We ran r2SCAN meta-GGA on Ba8Rh2Ag (C2/m) and found that its nearest-neighbour Ba–Rh distance is 2.74 angstrom and its nearest-neighbour Ba–Ag distance is 3.46 angstrom.

When SrSc2Pt3 (P4/mmm) is calculated with r2SCAN meta-GGA, the nearest-neighbour Sc–Pt distance is 2.75 angstrom and the nearest-neighbour Sr–Pt distance is 3.27 angstrom.

We ran r2SCAN meta-GGA on Ta6NiRu5 (Immm) and found that its nearest-neighbour Ta–Ru distance is 2.66 angstrom and its nearest-neighbour Ta–Ni distance is 2.72 angstrom.

When UCm2N4 (Pbam) is calculated with r2SCAN meta-GGA, the nearest-neighbour U–N distance is 2.07 angstrom and the closest curium–nitrogen separation is 2.37 angstrom.

When Ru4Ga3Sn (P4/mmm) is calculated with r2SCAN meta-GGA, the nearest-neighbour Ru–Ga distance is 2.62 angstrom and the nearest-neighbour Ru–Sn distance is 2.67 angstrom.

We ran r2SCAN meta-GGA on Ag5As (Cm) and found that its nearest-neighbour Ag–As distance is 2.87 angstrom and its shortest Ag–Ag bond length is 2.88 angstrom.

When PbAcPuO6 (P-31c) is calculated with r²SCAN+U, the nearest-neighbour Pu–O distance is 2.01 angstrom, the nearest-neighbour Ac–O distance is 2.52 angstrom and the nearest-neighbour Pb–O distance is 2.57 angstrom.

We ran r2SCAN meta-GGA on TiFeZn (I4mm) and found that its nearest-neighbour Ti–Fe distance is 2.55 angstrom and its nearest-neighbour Fe–Zn distance is 2.63 angstrom.

When Na3Bi2CrSe6 (C2/m) is calculated with r²SCAN+rVV10, the nearest-neighbour Cr–Se distance is 2.61 angstrom, the nearest-neighbour Bi–Se distance is 2.91 angstrom and the nearest-neighbour Na–Se distance is 2.91 angstrom.

We ran r2SCAN meta-GGA on zeta-Ti4N3 and found that its nearest-neighbour Ti–N distance is 2.08 angstrom.

We ran r²SCAN+rVV10 on Ba7BiTe5 (Cmcm) and found that its nearest-neighbour Ba–Te distance is 3.43 angstrom and its nearest-neighbour Ba–Bi distance is 3.56 angstrom.

We ran r2SCAN meta-GGA on PdAu3Zn (P-1) and found that its nearest-neighbour Pd–Zn distance is 2.66 angstrom and its nearest-neighbour Au–Zn distance is 2.68 angstrom.

We ran r²SCAN+rVV10 on C10H15N5O6PbS2 (P-1) and found that its nearest-neighbour C–S distance is 1.72 angstrom and its nearest-neighbour Pb–N distance is 2.43 angstrom.

We ran r²SCAN+rVV10 on Rb2LiBaBr5 (Cmc21) and found that its nearest-neighbour Li–Br distance is 2.44 angstrom, its nearest-neighbour Ba–Br distance is 3.13 angstrom and its nearest-neighbour Rb–Br distance is 3.38 angstrom.

We ran r2SCAN meta-GGA on Rb2TlInO4 (P2/m) and found that its nearest-neighbour In–O distance is 2.23 angstrom, its nearest-neighbour Tl–O distance is 2.31 angstrom and its nearest-neighbour Rb–O distance is 2.81 angstrom.

We ran r2SCAN meta-GGA on Ag6Si2O7 (P21) and found that its nearest-neighbour Si–O distance is 1.62 angstrom and its nearest-neighbour Ag–O distance is 2.14 angstrom.

We ran r2SCAN meta-GGA on LaZrGa (P4/nmm) and found that its nearest-neighbour Zr–Ga distance is 2.89 angstrom and its nearest-neighbour La–Ga distance is 3.28 angstrom.

We ran r2SCAN meta-GGA on VCu3Zn2 (P4/mmm) and found that its nearest-neighbour Cu–Zn distance is 2.58 angstrom and its shortest V–V bond length is 2.61 angstrom.

When Cs6GaAs3 (P21/m) is calculated with r²SCAN+rVV10, the nearest-neighbour Ga–As distance is 2.42 angstrom, the nearest-neighbour Cs–As distance is 3.60 angstrom and the shortest Cs–Cs bond length is 3.61 angstrom.

When TlV3O6(SeO3)2 (P63) is calculated with r2SCAN meta-GGA, the nearest-neighbour V–O distance is 1.65 angstrom, the nearest-neighbour Se–O distance is 1.71 angstrom and the nearest-neighbour Tl–O distance is 2.84 angstrom.

When C54-titanium disilicide is calculated with r2SCAN meta-GGA, the shortest Si–Si bond length is 2.52 angstrom and the nearest-neighbour Ti–Si distance is 2.54 angstrom.

When Cs2ZrBr4Cl2 (C2/m) is calculated with r²SCAN+rVV10, the nearest-neighbour Zr–Cl distance is 2.47 angstrom, the nearest-neighbour Zr–Br distance is 2.64 angstrom and the nearest-neighbour Cs–Br distance is 3.69 angstrom.

We ran r²SCAN+U on CsIn2NpI6 (R3) and found that its nearest-neighbour Np–I distance is 3.12 angstrom, its nearest-neighbour In–I distance is 3.39 angstrom and its nearest-neighbour Cs–I distance is 3.81 angstrom.

When BaSrSnSe4 (Ama2) is calculated with r²SCAN+rVV10, the nearest-neighbour Sn–Se distance is 2.52 angstrom, the nearest-neighbour Sr–Se distance is 2.97 angstrom and the nearest-neighbour Ba–Se distance is 3.19 angstrom.